Simulation summary

Compound, Space group, Theory, Result
KLi3Fe(C2O4)3, C2/c, r2SCAN+U, u_rms(O) along a at 298 K 0.149 Å; root mean square displacement (RMSD) of O along the crystallographic b axis at 298 K 0.147 Å; u_rms of O along c at 298 K 0.147 Å
GaVO4, C2/m, r²SCAN, u_rms(O) along a at 298 K 0.085 Å; root mean square displacement (RMSD) of O along the crystallographic b axis at 298 K 0.085 Å; u_rms of O along c at 298 K 0.089 Å
rhombohedral MgTe, R-3m, r2SCAN+rVV10, u_rms of Mg along c at 298 K 0.155 Å; u_rms of Mg perpendicular to c at 298 K 0.139 Å; u_rms of Te along c at 298 K 0.140 Å; u_rms of Te perpendicular to c at 298 K 0.134 Å
rhombohedral Na4RuH6, R-3c, r²SCAN, u_rms of Na along c at 298 K 0.157 Å; u_rms of Na perpendicular to c at 298 K 0.152 Å; u_rms of Ru along c at 298 K 0.101 Å; u_rms of Ru perpendicular to c at 298 K 0.101 Å; u_rms of H along c at 298 K 0.174 Å; u_rms of H perpendicular to c at 298 K 0.177 Å